Formula & Space group & System & Theory & Remark & Result & observed \\
\hline
C$_{12}$H$_{12}$CoN$_{4}$O$_{4}$ & C2/c, #15 & - & r²SCAN+rVV10 shifted to the HSE06 gap & - & direct absorption edge (α = 1 μm⁻¹) 3.58 eV; calculated blueshift of the absorption onset from the bandgap 0.04 eV; direct absorption edge (α = 10 μm⁻¹) 4.81 eV; optical absorption coefficient for vertical transitions at a wavelength of 589 nm 0.00 per μm; ideal solar cell efficiency for a 0.5 μm thick absorber with direct absorption only 0.2 % & - \\
HgZn$_{3}$SeTe$_{3}$ & Pmm2, #25 & - & LDA & - & lowest zone-centre optic mode frequency (negative when imaginary) 27.72 cm-1 & - \\
InGa3Sn3 & R-3 & - & r²SCAN & - & In-5s N(E$_{F}$) per eV per In atom 0.082; In-5p N(E$_{F}$) per eV per In atom 0.28; Ga-4s N(E$_{F}$) per eV per Ga atom 0.068; Ga-4p N(E$_{F}$) per eV per Ga atom 0.30; Sn-5s N(E$_{F}$) per eV per Sn atom 0.091; Sn-5p N(E$_{F}$) per eV per Sn atom 0.38 & - \\
BaFeN$_{2}$ & Cmce, #64 & - & r²SCAN & The state that began with all its spins parallel has moments of quite other sizes, and lies 163 meV per spin above this order in r2SCAN, which is far more than in the model. So its spins don't follow the model, and none of these values can be relied on & average spin moment per Fe atom including induced moments 2.12 μB & - \\
C$_{14}$H$_{28}$CoN$_{2}$O$_{16}$P$_{4}$ & P$\bar{1}$, #2 & - & r²SCAN+rVV10 & - & Curie–Weiss θ -0.23 K & - \\
Ca2Zn2P3 & C2/m & holes & r²SCAN + SOC & The undoped crystal's own electrons and holes change the coefficient by 10 μV/K or more up to 10¹⁸ per cm³ at 600 K and up to 10¹⁹ at 900 K, and the second set's often at heavier doping and lower temperature too. Those values hang on the gap, and on giving electrons and holes the same relaxation time. r2SCAN usually makes a gap too narrow. HSE06 gives these bands a gap of 0.98 eV & thermopower at room temperature for a doping level of 1e+18 cm⁻³ 486 μV/K; thermopower at room temperature for a doping level of 1e+19 cm⁻³ 289 μV/K; thermopower at room temperature for a doping level of 1e+20 cm⁻³ 110 μV/K; thermopower at room temperature for a doping level of 1e+21 cm⁻³ 11 μV/K & - \\
ZrOs & Pm$\bar{3}$m, #221 & - & r²SCAN & - & high-energy cut-off of the phonon spectrum 37 meV & - \\
In$_{2}$NpCl$_{8}$ & C2/m, #12 & - & r²SCAN+rVV10 & - & magnetization M 0.27 Bohr magnetons per atom & - \\
Cs$_{2}$LaTa$_{6}$O$_{3}$Br$_{15}$ & P$\bar{3}$1c, #163 & - & r²SCAN+rVV10 & - & average electron effective mass 3.40 mₑ & - \\
nickelous fluoride & Pbcn, #60 & - & hybrid HSE06, Reuss's bound at 300 K & - & Reuss bound on the bulk modulus at room temperature calculated with the HSE06 hybrid functional 105.2 GPa & NiF2 (P42/mnm): bulk modulus = 119.75 GPa (298 K, isothermal) \\
CdZnTe$_{2}$ & P3m1, #156 & Te-on-Zn antisite defect & DD-RSH-CAM & - & (+2/+1) charge transition level above the VBM 0.07 eV; (+2/+1) charge transition level below the CBM 2.07 eV; (+1/0) charge transition level above the VBM 0.41 eV; (+1/0) charge transition level below the CBM 1.73 eV; (0/-2) charge transition level above the VBM 1.37 eV; (0/-2) charge transition level below the CBM 0.76 eV & - \\
Sc$_{6}$PtGa$_{2}$ & Immm, #71 & - & r²SCAN & - & Sc-3d N(E$_{F}$) per eV per Sc atom 0.57; Pt-5d N(E$_{F}$) per eV per Pt atom 0.058; Ga-4s N(E$_{F}$) per eV per Ga atom 0.015; Ga-4p N(E$_{F}$) per eV per Ga atom 0.62 & - \\
plumbic oxide & P2$_{1}$/m, #11 & - & r²SCAN+rVV10 & - & in-plane electron mass 8.3 mₑ; electron DOS effective mass 6.1 mₑ; N$_{c}$ at room temperature 3.8e+20 cm^-3; separation between the lowest conduction band and the next one of the same spin 0.00 eV; m$_{h}$* 3.0 mₑ; hole effective mass parallel to the layers 5.1 mₑ & - \\
Cd$_{2}$(C$_{4}$O$_{4}$)(OH)$_{2}$ & Pbca, #61 & - & r²SCAN & - & r2SCAN band gap without spin-orbit coupling 2.49 eV & - \\
La3Co4Si4 & I-43m & - & r²SCAN & metallic, and in good metals electrons carry most of the heat & K/G 1.62; longitudinal sound velocity v$_{L}$ 5.41 km s⁻¹; S-wave velocity V$_{S}$ 3.15 km s⁻¹; average elastic wave velocity v$_{m}$ 3.50 km s⁻¹; Debye temperature θ$_{D}$ 399 K; κ$_{L}$,min 0.96 W m⁻¹ K⁻¹ & - \\
chalcopyrite InGaP$_{2}$ & I$\bar{4}$2d, #122 & inner-shell 3d electrons of In atoms, reference: indium, in space group 139 & r²SCAN & - & E$_{B}$ referred to the valence-band maximum (VBM) 443.83 eV; core-level binding energy shift -0.07 eV; ΔBE (initial-state contribution) -0.69 eV; screening correction to the initial-state core-level shift 0.62 eV & - \\
Fe$_{6}$PdNi$_{5}$(010) surface & Cmmm, #65 & 10.6 Å slab & PBEsol & - & specific surface energy 2.81 J m-2 & - \\
Sn(100)/Te$_{2}$SO$_{7}$(110) & - & - & r²SCAN+rVV10 with HSE06 band edges & this method failed a lab check: a barrier's change between two metals on one substrate & n-type Schottky barrier 1.85 eV; p-type Schottky barrier 2.98 eV & - \\
ZrTiS$_{4}$ & C2/m, #12 & S monovacancy, 4i site, fractional coordinates 0.12, 0, 0.77, growth regime where this defect forms most readily & r²SCAN+rVV10 with HSE06 band edges & further charges may be stable & formation energy with the Fermi level at midgap 0.64 eV & - \\
Pb2FeO2BrCl & Cm & - & HSE06 & - & calculated bandgap 2.69 eV & - \\
Ba$_{2}$Pt & P$\bar{3}$m1, #164 & - & r²SCAN+rVV10 & - & volume per atom 44.6 A^3/atom & - \\
ScAlN$_{2}$ & R$\bar{3}$m, #166 & -0.8% uniaxial deformation along [11$\bar{2}$0] & PBEsol & - & volume per atom 9.7 A^3/atom & - \\
SrPd$_{5}$ & P6/mmm, #191 & neutral Pd monovacancy, 2c position, (x, y, z) = (1/3, 2/3, 0), palladium-rich regime & r²SCAN & - & formation energy before geometry optimization 1.01 eV; change in net magnetisation 0.0 μB & - \\
LaRuZn$_{2}$ & C2/c, #15 & - & r²SCAN & - & unscreened Drude plasma energy 3.44 eV; lowest principal unscreened plasma frequency 2.64 eV; lowest bulk plasmon energy 14.20 eV; −ε′/ε″ (633 nm) 0.01; solar absorptance of an opaque sample 43 %; visible light transmittance of a 10 nm film 20 % & - \\
Ba$_{2}$CaLa & P4mm, #99 & - & r²SCAN & - & shear modulus 8.4 GPa; Young's modulus (Y) 20.2 GPa; Poisson ratio (ν) 0.21; volumetric mass density 3.56 g/cm3; hydrostatic bulk modulus 11.5 GPa; universal anisotropy index A^U 0.64 & - \\
amorphous In11Se89 & - & - & r²SCAN+rVV10 & - & gravimetric density 4.553 g/cm3; average coordination number 2.422; bond length (mean) 2.489 Å; ΔE$_{f}$ -0.070 eV per atom & - \\
Cs$_{2}$YZn$_{3}$F$_{12}$ & R$\bar{3}$m, #166 & - & r²SCAN & - & volume per atom 16.5 A^3/atom & - \\
Ti$_{2}$RhIr$_{5}$ & Amm2, #38 & - & r²SCAN & - & g(E$_{F}$) 0.70 per eV per atom & - \\
Rb$_{4}$NaMn$_{3}$Br$_{12}$ & Im$\bar{3}$m, #229 & - & HSE06 & - & calculated energy gap for one spin direction 4.59 eV & - \\
MgNiTh$_{2}$N$_{4}$ & Pmm2, #25 & - & PBEsol & - & lowest zone-centre optic mode frequency (negative when imaginary) 72.55 cm-1 & - \\
cubic aluminium nitride & F$\bar{4}$3m, #216 & (001) in-plane biaxial strain of +2% & PBEsol & - & E(ε) − E(0) 6.607 meV per atom; average in-plane stress (σ$_{xx}$ + σ$_{yy}$)/2 (tensile > 0) 4.929 GPa & - \\
BaCeTcN4 & P21/m & - & r²SCAN & - & energy above the convex hull 0.0 meV per atom; cohesive energy (E$_{coh}$) 5.46 eV per atom; volumetric mass density 5.62 g/cm3 & - \\